DFT results

MACE-MPA-0 (machine-learned potential) gives ordered Cd₀.₅Hg₀.₅Se (P3m1) a unit cell volume (4 atoms) of 122.8 Å³ and a volume per atom of 30.69 Å³.
r2SCAN+rVV10 gives CsAuBrCl2 (Imm2) a unit cell volume of 607.6 Å³ and a number of formula units Z of 4.
DFT (r2SCAN) gives ordered Ta₀.₅Nb₀.₅Bi (Pmm2) a unit cell volume (8 atoms) of 183.4 Å³ and a volume per atom of 22.93 Å³.
hybrid DFT (HSE06) predicts that Y₅SbP₄ (Immm) has a unit cell volume of 481.9 Å³ and a number of formula units Z of 2.
SevenNet-0 (machine-learned potential) gives Ca₂ZrO₂Se₂ (I4/mmm) a unit cell volume of 273.1 Å³, a number of atoms in the cell of 14 and a volume per atom of 19.50 Å³.
r2SCAN+rVV10 predicts that Mg₃WO₆ (P2₁/c) has a unit cell volume (20 atoms) of 202.2 Å³.
r2SCAN+rVV10 predicts that Ge2SnCl8 (C2/m) has a unit cell volume (Z = 2) of 586.4 Å³ and a volume per atom of 26.66 Å³.
DFT (PBEsol) gives RbSbO₂ (C2/c) a unit cell volume of 331.4 Å³, a number of atoms in the cell of 16 and a volume per atom of 20.71 Å³.
DFT (PBE) gives Cs₄PBr (R-3m) a unit cell volume (hexagonal axes, Z = 3) of 978.0 Å³.
PET-OMat-S+D3(BJ) (machine-learned potential) predicts that 1T-SnSSe has a unit cell volume (3 atoms) of 72.76 Å³.
DFT (PBE) gives PrPdPtB (P3212) a unit cell volume (Z = 3) of 211.4 Å³.
DFT (PBEsol) predicts that CuHg₂InSe₄ (I-42m) has a unit cell volume (16 atoms) of 421.7 Å³.
DFT (r2SCAN) gives ThRh4B4 (P42/nmc) a unit cell volume of 217.1 Å³ and a number of atoms in the cell of 18.
hybrid DFT (HSE06) predicts that SrTiSiO₅ (P2₁/c) has a unit cell volume of 389.4 Å³ and a number of formula units Z of 4.
PBE+U gives KFe₃F₁₀ (Pma2) a unit cell volume of 369.9 Å³ and a number of atoms in the cell of 28.
r2SCAN+rVV10 gives Cu₂SnBr₆ (C2/m) a unit cell volume of 505.1 Å³ and a number of formula units Z of 2.
r2SCAN+rVV10 gives KCaCuCl₄ (P2₁/m) a unit cell volume (Z = 2) of 340.3 Å³.
DFT (PBE) predicts that YVB3C (Pbam) has a unit cell volume of 231.4 Å³ and a number of atoms in the cell of 24.
r2SCAN+SOC gives MgCdSn2P4 (I-4) a unit cell volume (16 atoms) of 403.8 Å³.
DFT (r2SCAN) predicts that Cu₂WS₄ (P-42m) has a unit cell volume (7 atoms) of 159.5 Å³ and a volume per atom of 22.79 Å³.
r2SCAN+rVV10 gives CsLiSiTe₃ (C222₁) a unit cell volume (24 atoms) of 846.2 Å³ and a volume per atom of 35.26 Å³.
DFT (PBEsol) gives Mg₂HgZnS₄ (P3m1) a unit cell volume of 178.9 Å³ and a number of formula units Z of 1.
DFT (r2SCAN) predicts that Bi2Hg3Se2Cl8 (C2/m) has a unit cell volume (30 atoms) of 847.5 Å³.
DFT (PBEsol) predicts that CuInSbSe₄ (Imma) has a unit cell volume of 674.4 Å³ and a number of formula units Z of 4.
r2SCANh predicts that Y₁₂BiTa₃O₂₈ (P2) has a unit cell volume (Z = 1) of 587.0 Å³ and a volume per atom of 13.34 Å³.
PET-MAD-S 1.6 (machine-learned potential) gives wurtzite LiCl a unit cell volume (4 atoms) of 81.99 Å³.
DFT (r2SCAN) gives rhombohedral perovskite LaCuO₃ a unit cell volume (hexagonal axes, Z = 6) of 344.3 Å³ and a volume per atom of 11.48 Å³.
r2SCAN+rVV10 gives NbNCl₂ (C2/m) a unit cell volume of 335.7 Å³ and a number of atoms in the cell of 16.
r2SCAN+rVV10 predicts that TbCu2In (Fm-3m) has a unit cell volume (16 atoms) of 282.2 Å³ and a volume per atom of 17.64 Å³.
DFT (PBEsol) gives Ru₂CoCu₅ (P3m1) a unit cell volume (8 atoms) of 95.78 Å³.
PET-OMat-S (machine-learned potential) predicts that ZrMnCu₄ (F-43m) has a unit cell volume of 333.5 Å³, a number of formula units Z of 4 and a volume per atom of 13.90 Å³.
hybrid DFT (HSE06) gives RbKPdBr₂Cl₂ (P2/m) a unit cell volume of 240.2 Å³, a number of atoms in the cell of 7 and a volume per atom of 34.31 Å³.